Q: What does r2SCAN+SOC give for CB electrons in Ca$_{2}$ZrSi$_{4}$O$_{12}$ [P2$_{1}$/m, monoclinic]?
A: The Seebeck coefficient α for a doping density of 1e+18/cm³ at 900 K is -792 uV/K, the Seebeck coefficient α for a doping density of 1e+19/cm³ at 900 K is -594 uV/K, the Seebeck coefficient α for a doping density of 1e+20/cm³ at 900 K is -396 uV/K and the Seebeck coefficient α for a doping density of 1e+21/cm³ at 900 K is -203 uV/K.

Task: estimate the r2SCAN+SOC result for holes in B-type Sc2O3 [C2/m].
Answer: Seebeck coefficient α for a doping density of 1e+18/cm³ at 900 K 806 uV/K, Seebeck coefficient α for a doping density of 1e+19/cm³ at 900 K 608 uV/K, Seebeck coefficient α for a doping density of 1e+20/cm³ at 900 K 411 uV/K and Seebeck coefficient α for a doping density of 1e+21/cm³ at 900 K 227 uV/K

Q: What does r2SCAN+SOC give for electrons in GeTa2O6 [Cc]?
A: The Seebeck coefficient α for a doping density of 1e+18/cm³ at 900 K is -790 uV/K, the Seebeck coefficient α for a doping density of 1e+19/cm³ at 900 K is -591 uV/K, the Seebeck coefficient α for a doping density of 1e+20/cm³ at 900 K is -393 uV/K and the Seebeck coefficient α for a doping density of 1e+21/cm³ at 900 K is -194 uV/K.

Q: What does HSE06+SOC give for CB electrons in CdSnAsP [Cc, monoclinic]?
A: The Seebeck coefficient α for a doping density of 1e+18/cm³ at 900 K is -293 uV/K and the Seebeck coefficient α for a doping density of 1e+19/cm³ at 900 K is -133 uV/K.

Q: What does r2SCAN+SOC give for electrons in ZnSnTeO6 [P321]?
A: The Seebeck coefficient α for a doping density of 1e+18/cm³ at 900 K is -468 uV/K, the Seebeck coefficient α for a doping density of 1e+19/cm³ at 900 K is -274 uV/K and the Seebeck coefficient α for a doping density of 1e+20/cm³ at 900 K is -109 uV/K.

Task: estimate the HSE06+SOC result for hole-type charge carriers in BaSi [Cmcm, orthorhombic].
Answer: Seebeck coefficient α for a doping density of 1e+18/cm³ at 900 K -4 uV/K, Seebeck coefficient α for a doping density of 1e+19/cm³ at 900 K -4 uV/K, Seebeck coefficient α for a doping density of 1e+20/cm³ at 900 K 0 uV/K and Seebeck coefficient α for a doping density of 1e+21/cm³ at 900 K 23 uV/K

Task: estimate the HSE06+SOC result for hole-type charge carriers in Ga$_{3}$AsSe$_{3}$ [Cm, monoclinic].
Answer: Seebeck coefficient α for a doping density of 1e+18/cm³ at 900 K 678 uV/K, Seebeck coefficient α for a doping density of 1e+19/cm³ at 900 K 481 uV/K, Seebeck coefficient α for a doping density of 1e+20/cm³ at 900 K 283 uV/K and Seebeck coefficient α for a doping density of 1e+21/cm³ at 900 K 86 uV/K

Q: What does r2SCAN+SOC give for hole-type charge carriers in alpha-MoSi$_{2}$ (remark: The undoped crystal's own electrons and holes change the coefficient by 10 μV/K or more up to 10²¹ per cm³ at 300 K, up to 10²¹ at 600 K and up to 10²¹ at 900 K, and the second set's often at heavier doping and lower temperature too. Those values hang on the overlap, and on giving electrons and holes the same relaxation time. HSE06 gives these bands no gap)?
A: The Seebeck coefficient α for a doping density of 1e+18/cm³ at 900 K is 1 uV/K, the Seebeck coefficient α for a doping density of 1e+19/cm³ at 900 K is 1 uV/K, the Seebeck coefficient α for a doping density of 1e+20/cm³ at 900 K is 1 uV/K and the Seebeck coefficient α for a doping density of 1e+21/cm³ at 900 K is 10 uV/K.

Q: What does r2SCAN+SOC give for CB electrons in Ga$_{2}$Te$_{5}$ [Cc, monoclinic] (remark: The undoped crystal's own electrons and holes change the coefficient by 10 μV/K or more up to 10¹⁹ per cm³ at 900 K, and the second set's often at heavier doping and lower temperature too. Those values hang on the gap, and on giving electrons and holes the same relaxation time. r2SCAN usually makes a gap too narrow. HSE06 gives these bands a gap of 1.11 eV)?
A: The Seebeck coefficient α for a doping density of 1e+18/cm³ at 900 K is -330 uV/K, the Seebeck coefficient α for a doping density of 1e+19/cm³ at 900 K is -444 uV/K, the Seebeck coefficient α for a doping density of 1e+20/cm³ at 900 K is -256 uV/K and the Seebeck coefficient α for a doping density of 1e+21/cm³ at 900 K is -73 uV/K.

Task: estimate the HSE06+SOC result for holes in Cd3TeO6 [R-3].
Answer: Seebeck coefficient α for a doping density of 1e+18/cm³ at 900 K 854 uV/K, Seebeck coefficient α for a doping density of 1e+19/cm³ at 900 K 656 uV/K, Seebeck coefficient α for a doping density of 1e+20/cm³ at 900 K 458 uV/K and Seebeck coefficient α for a doping density of 1e+21/cm³ at 900 K 260 uV/K

Task: estimate the HSE06+SOC result for CB electrons in SrLa$_{2}$Se$_{4}$ [I$\bar{4}$2d, tetragonal].
Answer: Seebeck coefficient α for a doping density of 1e+18/cm³ at 900 K -694 uV/K, Seebeck coefficient α for a doping density of 1e+19/cm³ at 900 K -497 uV/K, Seebeck coefficient α for a doping density of 1e+20/cm³ at 900 K -312 uV/K and Seebeck coefficient α for a doping density of 1e+21/cm³ at 900 K -161 uV/K

Task: estimate the HSE06+SOC result for CB electrons in InSe$_{3}$ [P1, triclinic].
Answer: Seebeck coefficient α for a doping density of 1e+18/cm³ at 900 K -571 uV/K, Seebeck coefficient α for a doping density of 1e+19/cm³ at 900 K -375 uV/K, Seebeck coefficient α for a doping density of 1e+20/cm³ at 900 K -194 uV/K and Seebeck coefficient α for a doping density of 1e+21/cm³ at 900 K -59 uV/K

Q: What does HSE06+SOC give for CB electrons in C$_{6}$H$_{4}$BrCu$_{2}$N$_{5}$ [Cc, monoclinic] (remark: The electrons are so heavy that they may hop rather than move in bands, which the calculation assumes)?
A: The Seebeck coefficient α for a doping density of 1e+18/cm³ at 900 K is -779 uV/K, the Seebeck coefficient α for a doping density of 1e+19/cm³ at 900 K is -581 uV/K, the Seebeck coefficient α for a doping density of 1e+20/cm³ at 900 K is -382 uV/K and the Seebeck coefficient α for a doping density of 1e+21/cm³ at 900 K is -179 uV/K.

Task: estimate the HSE06+SOC result for CB electrons in Mg$_{2}$ZnCrN$_{4}$ [I$\bar{4}$2m, tetragonal].
Answer: Seebeck coefficient α for a doping density of 1e+18/cm³ at 900 K -660 uV/K, Seebeck coefficient α for a doping density of 1e+19/cm³ at 900 K -462 uV/K, Seebeck coefficient α for a doping density of 1e+20/cm³ at 900 K -269 uV/K and Seebeck coefficient α for a doping density of 1e+21/cm³ at 900 K -106 uV/K

Task: estimate the HSE06+SOC result for hole-type charge carriers in SiO$_{2}$ [P6$_{2}$22, hexagonal].
Answer: Seebeck coefficient α for a doping density of 1e+18/cm³ at 900 K 874 uV/K, Seebeck coefficient α for a doping density of 1e+19/cm³ at 900 K 676 uV/K, Seebeck coefficient α for a doping density of 1e+20/cm³ at 900 K 478 uV/K and Seebeck coefficient α for a doping density of 1e+21/cm³ at 900 K 279 uV/K

Task: estimate the HSE06+SOC result for hole-type charge carriers in NaAlP$_{2}$S$_{6}$ [Fdd2, orthorhombic].
Answer: Seebeck coefficient α for a doping density of 1e+18/cm³ at 900 K 798 uV/K, Seebeck coefficient α for a doping density of 1e+19/cm³ at 900 K 599 uV/K, Seebeck coefficient α for a doping density of 1e+20/cm³ at 900 K 400 uV/K and Seebeck coefficient α for a doping density of 1e+21/cm³ at 900 K 197 uV/K